Calculated properties

PBEsol gives rhombohedral Li₄SSe (R-3m, #166) a hole effective mass m_h* harmonically averaged over directions of 0.620 m_e, a G_H of 29.72 GPa, an isotropic Young's modulus in the Voigt–Reuss–Hill (VRH) scheme of 70.89 GPa, a single-crystal elastic constant C11 of 78.03 GPa and a single-crystal elastic constant C12 of 19.18 GPa.
MVS gives cubic ScPb₂TaO₆ (at 6 gigapascals) a hole effective mass m_h* harmonically averaged over directions of 0.447 m_e.
rev-vdW-DF2 predicts that HfSnPtS6 (P-31c) has a hole effective mass m_h* harmonically averaged over directions of 1.152 m_e and an energy difference ΔE with respect to the P312 ordered configuration of -0.677 meV/atom.
r²SCAN predicts that trigonal ScAuS₂ (P3m1, #156) (remark: doubtful: two programs disagree under PBEsol) has a hole effective mass m_h* harmonically averaged over directions of 0.441 m_e.
OFR2 predicts that LiZrNO (Pmmn) (remark: doubtful) has a hole effective mass m_h* harmonically averaged over directions of 0.456 m_e.
TPSS gives orthorhombic Ge₂H₆O₂S (Cmcm, #63) (-2.25% strain applied along the [010] axis) (remark: doubtful) a hole effective mass m_h* harmonically averaged over directions of 1.604 m_e.
TASK gives tetragonal LiCd₂GaO₄ (I-42m, #121) a hole effective mass m_h* harmonically averaged over directions of 0.950 m_e.
WC gives Ag3PO3 (R3c) a hole effective mass m_h* harmonically averaged over directions of 0.621 m_e.
r²SCAN gives monoclinic BaNa₂GeSSe₃ (Cm, #8) a hole effective mass m_h* harmonically averaged over directions of 1.050 m_e.
AM05 predicts that Mg2Pb3S3Se2 (R-3m) has a hole effective mass m_h* harmonically averaged over directions of 0.242 m_e.
TASK predicts that Ag2AlInO4 (P2/m) has a hole effective mass m_h* harmonically averaged over directions of 0.780 m_e.
LDA predicts that CaPbTi2O6 (Pmm2) (remark: doubtful) has a hole effective mass m_h* harmonically averaged over directions of 1.378 m_e.